Simulation summary

## scheelite-type scandium vanadate, vanadium-on-Sc antisite defect, in the growth that favours it most
r²SCAN with HSE06 band edges results
formation energy with Fermi level at valence band top (charge +2): -2.61 eV
formation energy with Fermi level at valence band top (charge +1): -1.09 eV
formation energy with Fermi level at valence band top (charge 0): 1.06 eV
formation energy with Fermi level at valence band top (charge -1): 4.38 eV

## strontium titanate (SrTiO₃) in R3̄c, Sr vacancy defect, in the growth that favours it most
r²SCAN with HSE06 band edges results
remark: further charges may be stable; By its imaginary polar vibration the perfect crystal would distort at 0 K, and these numbers are for the undistorted form
formation energy with Fermi level at valence band top (charge +2): 2.53 eV
formation energy with Fermi level at valence band top (charge +1): 3.10 eV
formation energy with Fermi level at valence band top (charge 0): 3.90 eV
formation energy with Fermi level at valence band top (charge -2): 4.61 eV

## cubic barium fluoride, native Ba interstitial, in the growth that favours it most
r²SCAN with HSE06 band edges results
remark: further charges may be stable
formation energy with Fermi level at valence band top (charge +2): -10.75 eV
formation energy with Fermi level at valence band top (charge +1): -3.71 eV

## Zn3BeTe4 in I-42m, interstitial Zn, in the growth that favours it most
r²SCAN+rVV10 with HSE06 band edges results
remark: further charges may be stable
formation energy with Fermi level at valence band top (charge +2): 0.52 eV
formation energy with Fermi level at valence band top (charge +1): 1.63 eV
formation energy with Fermi level at valence band top (charge 0): 3.05 eV
formation energy with Fermi level at valence band top (charge -1): 5.45 eV
formation energy with Fermi level at valence band top (charge -2): 7.71 eV

## CaMg₃C₄O₁₂ in R32, Ca-site La, in the growth that favours it most
r²SCAN with HSE06 band edges results
remark: further charges may be stable
formation energy with Fermi level at valence band top (charge +2): -2.37 eV
formation energy with Fermi level at valence band top (charge +1): -2.90 eV
formation energy with Fermi level at valence band top (charge 0): 2.57 eV
formation energy with Fermi level at valence band top (charge -1): 7.98 eV

## ordered CdTe₀.₅Se₀.₅ in P4̄m2, Cd-site vanadium, in the growth that favours it most
r²SCAN+rVV10 with HSE06 band edges results
remark: further charges may be stable
formation energy with Fermi level at valence band top (charge +3): 1.18 eV
formation energy with Fermi level at valence band top (charge +2): 0.55 eV
formation energy with Fermi level at valence band top (charge +1): 0.28 eV
formation energy with Fermi level at valence band top (charge 0): 1.19 eV

## ZnCaO₂ in Pna2₁, Ca-site Li, in the growth that favours it most
r²SCAN with HSE06 band edges results
remark: further charges may be stable
formation energy with Fermi level at valence band top (charge +1): 1.36 eV
formation energy with Fermi level at valence band top (charge 0): 0.98 eV
formation energy with Fermi level at valence band top (charge -1): 1.97 eV

## ordered Hg₀.₂₅Zn₀.₇₅Se in Pmn2₁, native Zn interstitial, in the growth that favours it most
r²SCAN+rVV10 with HSE06 band edges results
formation energy with Fermi level at valence band top (charge 0): 3.26 eV

## layered perovskite strontium orthotitanate, Sr vacancy defect, in the growth that favours it most
r²SCAN with HSE06 band edges results
formation energy with Fermi level at valence band top (charge +3): 1.52 eV
formation energy with Fermi level at valence band top (charge +1): 2.83 eV
formation energy with Fermi level at valence band top (charge -2): 5.55 eV

## AlCd₂AgO₄ in I4̄2m, H in an interstitial position, in equilibrium with the phases into which the crystal would decompose
r²SCAN with HSE06 band edges results
formation energy with Fermi level at valence band top (charge +1): -0.53 eV
formation energy with Fermi level at valence band top (charge 0): 0.81 eV

## AgKO in I4/mmm, native K interstitial, in the growth that favours it most
r²SCAN with HSE06 band edges results
formation energy with Fermi level at valence band top (charge 0): 2.29 eV

## K2GeAs2 in Ibam, Se on As's site, in the growth that favours it most
r²SCAN+rVV10 with HSE06 band edges results
formation energy with Fermi level at valence band top (charge +1): 0.36 eV

## strontium metasilicate (SrSiO₃) in Pm3̄m, O-site C, in the growth that favours it most
r²SCAN with HSE06 band edges results
remark: further charges may be stable
formation energy with Fermi level at valence band top (charge +4): -4.15 eV
formation energy with Fermi level at valence band top (charge +1): 2.50 eV
formation energy with Fermi level at valence band top (charge 0): 3.97 eV
formation energy with Fermi level at valence band top (charge -1): 7.53 eV
formation energy with Fermi level at valence band top (charge -2): 11.95 eV

## Cd₂Na₃AsO₆ in C2/m, Na-on-Cd antisite defect, in the growth that favours it most
r²SCAN with HSE06 band edges results
remark: further charges may be stable
formation energy with Fermi level at valence band top (charge -1): 1.55 eV

## Ca11Al14O32 in C2, interstitial H, in the growth that favours it most
r²SCAN with HSE06 band edges results
formation energy with Fermi level at valence band top (charge +1): -2.72 eV
formation energy with Fermi level at valence band top (charge -1): 4.98 eV

## wurtzite BeSe in P63mc, interstitial Li, in the growth that favours it most
r²SCAN with HSE06 band edges results
formation energy with Fermi level at valence band top (charge +1): -0.54 eV
formation energy with Fermi level at valence band top (charge 0): 3.49 eV

## rhombohedral germanium telluride, Te-site Sn, in the growth that favours it most
r²SCAN+rVV10 with HSE06 band edges results
formation energy with Fermi level at valence band top (charge +2): 2.61 eV
formation energy with Fermi level at valence band top (charge 0): 1.90 eV
formation energy with Fermi level at valence band top (charge -1): 1.90 eV
formation energy with Fermi level at valence band top (charge -2): 1.90 eV

## RuPS in P2₁/c, S-site F, in the growth that favours it most
r²SCAN with HSE06 band edges results
formation energy with Fermi level at valence band top (charge +1): 1.56 eV
formation energy with Fermi level at valence band top (charge 0): 2.17 eV
formation energy with Fermi level at valence band top (charge -1): 3.12 eV

## Nb₂O₁₃Se₄ in Pc, O-site F, site 2a at 0.59 0.1 0.33, in the growth that favours it most
r²SCAN with HSE06 band edges results
formation energy with Fermi level at valence band top (charge +1): -1.39 eV
formation energy with Fermi level at valence band top (charge 0): 1.60 eV
formation energy with Fermi level at valence band top (charge -1): 4.02 eV

## Zn2As2O7 in C2/c, interstitial O, in the growth that favours it most
r²SCAN with HSE06 band edges results
remark: further charges may be stable
formation energy with Fermi level at valence band top (charge +2): 0.09 eV
formation energy with Fermi level at valence band top (charge +1): 1.23 eV
formation energy with Fermi level at valence band top (charge 0): 3.10 eV
formation energy with Fermi level at valence band top (charge -1): 4.88 eV
formation energy with Fermi level at valence band top (charge -2): 7.05 eV

## InCuSeS in Cc, H in an interstitial position, in the growth that favours it most
r²SCAN with HSE06 band edges results
formation energy with Fermi level at valence band top (charge +1): 0.88 eV
formation energy with Fermi level at valence band top (charge 0): 1.88 eV
formation energy with Fermi level at valence band top (charge -1): 3.00 eV

## Ca6HfO8 in Fm-3m, interstitial Ca, in the growth that favours it most
r²SCAN with HSE06 band edges results
remark: further charges may be stable
formation energy with Fermi level at valence band top (charge +2): -8.21 eV

## Ta₂Li₈O₉ in P1̄, O vacancy defect, site 2i at 0.42 0.36 0.06, in the growth that favours it most
r²SCAN with HSE06 band edges results
formation energy with Fermi level at valence band top (charge +2): -6.33 eV
formation energy with Fermi level at valence band top (charge +1): -2.62 eV
formation energy with Fermi level at valence band top (charge 0): 1.85 eV
formation energy with Fermi level at valence band top (charge -1): 7.21 eV

## β-magnesium pyrovanadate, O-site F, site 2i at 0.13 0.46 0.79, in the growth that favours it most
r²SCAN with HSE06 band edges results
formation energy with Fermi level at valence band top (charge +1): -2.44 eV
formation energy with Fermi level at valence band top (charge 0): 0.35 eV
formation energy with Fermi level at valence band top (charge -1): 4.52 eV